hexagonal CaCo2Ga (space group No. 194); DFT (r2SCAN); hull distance: 105 meV/atom; E_coh: 3.76 eV/atom; DOS(EF): 0.36 per eV per atom; Sommerfeld constant without mass enhancement: 3.40 mJ/(mol K²); density ρ: 5.02 g/cm³